First-principles data

HSE12s gives Heusler Co₂MnGa a total spin moment of 7.93 μB/formula unit.
PBE gives SrCoSO₂ (space group P4/mmm) (remark: another spin order may be lower) a net moment per formula unit of 2.69 μB.
r²SCAN predicts that MgYV2O6 (space group P21) (remark: another spin order may be lower) has a net moment per formula unit of 3.0 μB.
PBE gives the Li-Mg-Ga compound Li₂MgGa (space group F4̄3m) a magnetic moment of 0.00 μB per formula unit.